Calculated properties

At the PBEsol+DMFT level, La₂Rh₄Si₄ON [P4/mmm] shows an electronic heat capacity coefficient γ of 9.04 mJ/(mol K²).

At the PBEsol+DMFT level, Sc₂Ru₆B [Fm-3m] shows an electronic heat capacity coefficient γ of 34.470 mJ/(mol K²).

At the r2SCAN+rVV10 level, amorphous Hf53Si47 oxide (remark: a learned potential made the glass) shows a vibrational entropy at 300 K of 2.10 k_B per atom and a zero-point energy of 84.7 meV/atom.

At the r2SCAN level, Ti2Co2Ga [P4/mbm] shows an energy above hull of 153 meV/atom, a cohesive energy of 4.66 eV/atom, a states at Fermi level of 0.88 per eV per atom, an unenhanced Sommerfeld coefficient of 10.35 mJ/(mol K²) and a density of 6.96 g/cm³.